Computed values

[LDA (VWN)+SOC] trigonal Lu2SnCl2 (P-3m1), sheet, 2-layer-thick film: DOS near EF (about ±0.2 eV) = 0.241 states/eV per atom
[LDA] trigonal MgAu3In2 (P-3m1): DOS near EF (about ±0.2 eV) = 0.307 states/eV per atom
[PBEsol] tetragonal Ru2CoPt4Al (P4/mmm), in the Ru2CoPt4Cu lattice: DOS near EF (about ±0.2 eV) = 1.093 states/eV per atom, spin polarization around the Fermi energy = -15.43 %, max. atomic spin moment ms = 1.758 Bohr magnetons
[PBEsol] orthorhombic Au2CdGeTe4 (Amm2): DOS near EF (about ±0.2 eV) = 0.412 states/eV per atom